Crystal	Symmetry	Method	Result
InGaAl2	Pm	DFT-PBEsol	unit cell volume 153.2 Å³; number of formula units Z 2; volume per atom 19.15 Å³
Nb5VCoRh	Pmm2	PET-OMat-S (machine-learned potential)	conventional cell volume 130.6 Å³; number of formula units Z 1
K5AuI4	#12	r²SCAN+rVV10	cell volume (Z = 2) 830.8 Å³
TaNb2C2	#71	DFT (r2SCAN)	cell volume 130.5 Å³; number of formula units Z 2
LaAg2In2	#139	DFT-PBEsol	volume of the unit cell 239.0 Å³; number of atoms in the cell 10
Ag12Zn12In11NbSe36	Cm	r²SCAN+rVV10	cell volume 3702 Å³; number of formula units Z 2
CuAlS2	R3m	DFT-PBEsol	unit-cell volume (hexagonal axes, Z = 3) 196.1 Å³
Ru2Cl3Br3	#6	PBE+D3(BJ)	cell volume V 391.8 Å³; number of atoms in the cell 16
Ti2Te	#12	DFT (r2SCAN)	unit cell volume 493.6 Å³; number of atoms in the cell 24
TaNb2B6	#166	rSCAN	volume of the unit cell (hexagonal axes, Z = 3) 247.8 Å³
Cr15Ta16O84(SO4)	#160	r²SCAN+rVV10	volume of the unit cell (hexagonal axes, Z = 3) 5015 Å³
Ti4C3N	R-3m	GFN1-xTB (tight binding)	unit cell volume (hexagonal axes, Z = 3) 232.0 Å³
CsSrRu4As4	#123	r²SCAN+rVV10	cell volume V (Z = 1) 217.0 Å³
Co6Mg3AlSi2	#71	DFT-PBEsol	cell volume 275.0 Å³; number of formula units Z 2; volume per atom 11.46 Å³
Ti3Al	Pm-3n	DFT (r2SCAN)	unit cell volume (Z = 2) 134.4 Å³
In5GaBi6	#115	PET-OMAD-S (machine-learned potential)	conventional cell volume 341.2 Å³; number of formula units Z 1
VTaMoMn	P42/mmc	SevenNet-l3i5 (machine-learned potential)	unit cell volume 117.1 Å³; number of formula units Z 2; volume per atom 14.63 Å³
Li3TaS4	#121	r²SCANh	cell volume V 331.8 Å³; number of atoms in the cell 16
cubic Laves phase CePt2	-	DFT-PBE	cell volume 469.2 Å³; number of atoms in the cell 24
WTiIr2O8	#71	DFT-PBEsol	unit cell volume 257.3 Å³; number of formula units Z 2
HgPb2	#140	SevenNet-l3i5 (machine-learned potential)	cell volume V (Z = 4) 362.9 Å³; volume per atom 30.24 Å³
InGaB2Sb4	Cm	DFT-PBE	unit cell volume 400.8 Å³; number of formula units Z 2; volume per atom 25.05 Å³
Zn5S3Se2	#8	Stillinger-Weber (force field)	volume of the unit cell 421.8 Å³; number of formula units Z 2; volume per atom 21.09 Å³
LiTi2VN4	#166	DFT (r2SCAN)	cell volume (hexagonal axes, 24 atoms) 226.1 Å³